When RuHfBa₂O₆ [Fm3̄m, no. 225] is calculated with r2SCAN, the modulus of rigidity (G) is 92.5 GPa, the Young's modulus is 236 GPa, the transverse contraction ratio is 0.28, the volumetric mass density is 7.92 g/cm³, the B is 176 GPa and the A_U is 0.10.
We ran Boltzmann equation in the hybrid HSE06 on Bi2MgTiO6 [R3] (temperature: 300) and found that its HSE06-BTE ⟨κ_l⟩ at 300 K is 2.33 W m-1 K-1, its κ_L along the lowest-κ direction at 300 K (HSE06, BTE) is 2.21 W m-1 K-1, its anisotropy factor κ_lat(max)/κ_lat(min) at T = 300 K from the BTE with the HSE06 hybrid functional is 1.08, its mode-averaged relative phonon linewidth ⟨Γ/ω⟩ (HSE06 + BTE, 300 K) is 5.91 % and its relative coherence contribution to the lattice thermal conductivity at 300 K (BTE, HSE06) is 26.24 %.